| formula | symmetry | theory | longitudinal speed of sound in a polycrystal [km/s] | transverse speed of sound in a polycrystal [km/s] | elastic Debye temperature [K] |
|---|---|---|---|---|---|
| ZrSc<sub>5</sub>C<sub>3</sub> | Cm | DFT (PBEsol) | 6.521 | 3.709 | 476.8 |